Calculated properties

cubic vanadium zinc carbide (V3Zn2C) (P4132) by r²SCAN -> hull distance 9 meV/atom, cohesive energy of the solid 4.43 eV per atom, DOS(EF) 0.50 per eV per atom, bare electronic specific heat coefficient γ 7.08 mJ/(mol K²), volumetric mass density 6.88 g/cm^3
tetragonal Fe-Co-Pt compound FeCoPt2 (I4/mmm) by r²SCAN -> hull distance 0.0 meV/atom, cohesive energy of the solid 5.48 eV per atom, DOS(EF) 0.43 per eV per atom, bare electronic specific heat coefficient γ 4.08 mJ/(mol K²), volumetric mass density 15.35 g/cm^3, formation energy with SOC -0.280 eV per atom
orthorhombic Ta-Fe-Pt compound TaFe5Pt6 (Cmmm) by r²SCAN -> hull distance 10 meV/atom, cohesive energy of the solid 5.88 eV per atom, DOS(EF) 0.53 per eV per atom, bare electronic specific heat coefficient γ 14.9 mJ/(mol K²), volumetric mass density 15.84 g/cm^3, formation energy with SOC -0.418 eV per atom
V2Ir9Pt (P4/mmm) by r²SCAN -> hull distance 34 meV/atom, cohesive energy of the solid 6.93 eV per atom, DOS(EF) 0.76 per eV per atom, bare electronic specific heat coefficient γ 21.4 mJ/(mol K²), volumetric mass density 19.98 g/cm^3, formation energy with SOC -0.340 eV per atom
Ni8RuTe8 (Fm-3m) by r²SCAN -> hull distance 0.0 meV/atom, cohesive energy of the solid 3.85 eV per atom, DOS(EF) 0.67 per eV per atom, bare electronic specific heat coefficient γ 27.0 mJ/(mol K²), volumetric mass density 7.68 g/cm^3, formation energy with SOC -0.209 eV per atom
monoclinic BiGeLa4Te2 (P2/m) by r2SCAN+rVV10 -> hull distance 15 meV/atom, cohesive energy of the solid 5.12 eV per atom, DOS(EF) 0.30 per eV per atom, bare electronic specific heat coefficient γ 5.68 mJ/(mol K²), volumetric mass density 6.71 g/cm^3, formation energy with SOC -1.549 eV per atom
monoclinic Ni-Rh-Ir compound Ni3Rh2Ir2 (C2/m) by r²SCAN -> hull distance 36 meV/atom, cohesive energy of the solid 5.56 eV per atom, DOS(EF) 1.10 per eV per atom, bare electronic specific heat coefficient γ 18.20 mJ/(mol K²), volumetric mass density 14.41 g/cm^3, formation energy with SOC 0.010 eV per atom
cubic Ba-Ni-Bi compound BaNi4Bi12 (Im-3) by r2SCAN+rVV10 -> hull distance 9 meV/atom, cohesive energy of the solid 3.22 eV per atom, DOS(EF) 0.62 per eV per atom, bare electronic specific heat coefficient γ 24.8 mJ/(mol K²), volumetric mass density 10.63 g/cm^3, formation energy with SOC -0.097 eV per atom
MAX-phase GaNTi2 by r²SCAN -> hull distance 0.0 meV/atom, cohesive energy of the solid 5.57 eV per atom, DOS(EF) 0.41 per eV per atom, bare electronic specific heat coefficient γ 3.84 mJ/(mol K²), volumetric mass density 5.78 g/cm^3; vs experiment: density = 5.75 g/cm³ (hexagonal, from lattice parameters)
tetragonal calcium scandium rhodium arsenide (Ca2ScRh4As3) (P-4m2) by r²SCAN -> hull distance 39 meV/atom, cohesive energy of the solid 4.82 eV per atom, DOS(EF) 0.44 per eV per atom, bare electronic specific heat coefficient γ 10.3 mJ/(mol K²), volumetric mass density 6.99 g/cm^3
hexagonal Ba-Fe-Ga compound BaFe2Ga9 (P6/mmm) by r²SCAN -> hull distance 48 meV/atom, cohesive energy of the solid 3.30 eV per atom, DOS(EF) 0.19 per eV per atom, bare electronic specific heat coefficient γ 5.4 mJ/(mol K²), volumetric mass density 6.83 g/cm^3
monoclinic Mn-Pd-Au compound MnPd2Au2 (C2/m) by r²SCAN -> hull distance 30 meV/atom, cohesive energy of the solid 3.97 eV per atom, DOS(EF) 0.33 per eV per atom, bare electronic specific heat coefficient γ 3.85 mJ/(mol K²), volumetric mass density 13.78 g/cm^3, formation energy with SOC -0.319 eV per atom